Simulation summary

crystal & space group & method & result & experiment \\
\hline
Rb2V3MoF12 & R-3m & r²SCAN+U & energy above the ground-state hull 12 meV/atom; DOS at the Fermi level 0.12 per eV per atom; γ$_{bare}$ 4.9 mJ/(mol K²); calculated density 3.67 g cm⁻³ & - \\
Ta$_2$Al & I4$_1$/amd & r2SCAN meta-GGA & energy above the ground-state hull 81 meV/atom; crystal binding energy relative to isolated atoms 6.72 eV/atom; DOS at the Fermi level 0.32 per eV per atom; γ$_{bare}$ 2.22 mJ/(mol K²); calculated density 12.57 g cm⁻³; formation enthalpy with spin-orbit coupling -0.226 eV/atom & Ta2Al (P42/mnm): density = 12.774 g/cm³ (X-ray), formation enthalpy = -34.2 kJ/mol (298 K, Knudsen effusion mass spectrometry) \\
CaYIrGa & Amm2 & r2SCAN meta-GGA & energy above the ground-state hull 70 meV/atom; crystal binding energy relative to isolated atoms 4.71 eV/atom; DOS at the Fermi level 0.64 per eV per atom; γ$_{bare}$ 6.00 mJ/(mol K²); calculated density 6.99 g cm⁻³; formation enthalpy with spin-orbit coupling -0.659 eV/atom & - \\
Mg$_3$RhIn$_2$ & Cmmm & r2SCAN meta-GGA & energy above the ground-state hull 56 meV/atom; crystal binding energy relative to isolated atoms 2.84 eV/atom; DOS at the Fermi level 0.38 per eV per atom; γ$_{bare}$ 5.34 mJ/(mol K²); calculated density 5.72 g cm⁻³ & - \\
LiNiCo$_2$F$_8$ & Cmmm & r²SCAN+U & energy above the ground-state hull 16 meV/atom; DOS at the Fermi level 0.52 per eV per atom; γ$_{bare}$ 14.8 mJ/(mol K²); calculated density 4.25 g cm⁻³ & - \\
Mg$_{16}$VAl$_{12}$ & R3m & r2SCAN meta-GGA & energy above the ground-state hull 59 meV/atom; crystal binding energy relative to isolated atoms 2.60 eV/atom; DOS at the Fermi level 0.33 per eV per atom; γ$_{bare}$ 22.6 mJ/(mol K²); calculated density 2.25 g cm⁻³ & - \\
Ti8V2Ir & C2/m & r2SCAN meta-GGA & energy above the ground-state hull 13 meV/atom; crystal binding energy relative to isolated atoms 5.14 eV/atom; DOS at the Fermi level 0.78 per eV per atom; γ$_{bare}$ 20.1 mJ/(mol K²); calculated density 6.30 g cm⁻³; formation enthalpy with spin-orbit coupling -0.232 eV/atom & - \\
MgTiZnIn & Pmmm & r2SCAN meta-GGA & energy above the ground-state hull 37 meV/atom; crystal binding energy relative to isolated atoms 2.75 eV/atom; DOS at the Fermi level 0.31 per eV per atom; γ$_{bare}$ 2.96 mJ/(mol K²); calculated density 5.80 g cm⁻³ & - \\